Computed values

Calculations on holes in BaSnO2 (P21/c) with HSE06 + SOC yield a thermoelectric power at 600 K and a carrier density of 1e+18 cm⁻³ of 620 μV/K, a thermoelectric power at 600 K and a carrier density of 1e+19 cm⁻³ of 422 μV/K, a thermoelectric power at 600 K and a carrier density of 1e+20 cm⁻³ of 229 μV/K and a thermoelectric power at 600 K and a carrier density of 1e+21 cm⁻³ of 74 μV/K.
With r2SCAN + SOC, we obtain for electrons in SrB2C2 (I4/mcm) (remark: The undoped crystal's own electrons and holes change the coefficient by 10 μV/K or more up to 10¹⁸ per cm³ at 600 K and up to 10¹⁹ at 900 K, and the second set's often at heavier doping and lower temperature too. Those values, of which some even have their sign reversed, hang on the gap, and on giving electrons and holes the same relaxation time. r2SCAN usually makes a gap too narrow. HSE06 gives these bands a gap of 0.85 eV) a thermoelectric power at 600 K and a carrier density of 1e+18 cm⁻³ of -289 μV/K, a thermoelectric power at 600 K and a carrier density of 1e+19 cm⁻³ of -398 μV/K, a thermoelectric power at 600 K and a carrier density of 1e+20 cm⁻³ of -212 μV/K and a thermoelectric power at 600 K and a carrier density of 1e+21 cm⁻³ of -75 μV/K.